Q: What does PET-MAD, harmonic, on a structure that the potential relaxed and DFT didn't give for BaCaPd2O5 [P2_1]?
A: The upper edge divided by lower edge of the lowest-frequency gap in the phonon spectrum computed with a machine-learning force field (1 without a gap) is 1, the EZP (ML potential) is 56.4 meV per atom and the vibrational entropy at 298 K by a learned potential is 209.7 J/(mol K).

Q: What does a learned potential, harmonic, on a structure that the potential relaxed and DFT didn't give for Ca2CdAs2 [Cmc21] (element: Cd)?
A: The upper edge divided by lower edge of the lowest-frequency gap in the phonon spectrum computed with a machine-learning force field (1 without a gap) is 1, the EZP (ML potential) is 27.2 meV per atom, the vibrational entropy at 298 K by a learned potential is 183.0 J/(mol K), the cadmium phonon band centre from a machine-learned interatomic potential is 108 cm-1 and the single-axis rms vibrational amplitude of cadmium at 298 K with a machine learning interatomic potential is 0.103 Å.

Task: estimate the a learned potential, harmonic, on a structure that the potential relaxed and DFT didn't result for TlHfSe2 [P-3m1].
Answer: upper edge divided by lower edge of the lowest-frequency gap in the phonon spectrum computed with a machine-learning force field (1 without a gap) 1.47, EZP (ML potential) 21.3 meV per atom and vibrational entropy at 298 K by a learned potential 183.6 J/(mol K)

Q: What does PET-MAD, harmonic, on a structure that the potential relaxed and DFT didn't give for Y2ThRu6 [C2/c]?
A: The upper edge divided by lower edge of the lowest-frequency gap in the phonon spectrum computed with a machine-learning force field (1 without a gap) is 1, the EZP (ML potential) is 23.9 meV per atom and the vibrational entropy at 298 K by a learned potential is 355.5 J/(mol K).